According to r2SCAN meta-GGA, the (11-22) surface plane of Sc5Ge3 (P6_3/mcm) has a work function of 3.52 eV.

At the r2SCAN meta-GGA level, the (01-12) surface plane of ScY3Ca3S8 (R-3m) (S termination above Ca2Y2S2) shows a work function of 2.24 eV.

At the r2SCAN meta-GGA level, the (11-20) surface plane of BiCdSb (P3m1) (8.5 Å thick layer) shows a work function of 4.24 eV.

According to r2SCAN meta-GGA, the (001) surface plane of GaRhY (Pnma) (Y termination above Rh) has a work function of 3.03 eV.

At the r2SCAN meta-GGA level, the (112) surface plane of Pb5Ca (P4/mmm) shows a work function of 3.63 eV.

According to r2SCAN meta-GGA, the (100) surface plane of CsCl-type InPd (a half-occupied layer of Pd termination above In) has a work function of 4.49 eV.

At the r2SCAN meta-GGA level, the (001) surface plane of In7MgBa2 (P-4m2) (In termination above MgIn) shows a work function of 4.11 eV.

At the r2SCAN meta-GGA level, the (11-21) surface of Ti6O2N (P-31m) shows a work function of 4.02 eV.

According to r2SCAN+SOC, the neutral S vacancy (site 1 of 3) in a sheet of RhNb2S6 (cell size N_atoms = 45) has a work function of 5.87 eV.

According to r2SCAN meta-GGA, the (101) surface plane of IrNiTa (Pnma) (spin-restricted) has a work function of 4.53 eV.

At the r2SCAN meta-GGA level, the (0001) surface plane of WC-type hafnium monosulfide (P-6m2) shows a work function of 5.02 eV.

At the r2SCAN+rVV10 level, the (211) surface plane of SnCu2Th2 (P4/mbm) shows a work function of 3.55 eV.